DFT results

| crystal | space group | method | electronic heat capacity coefficient γ [mJ/(mol K²)] |
|---|---|---|---|
| Co3Cu3Sn2 | Pmmm | PBEsol+DMFT | 40.792 |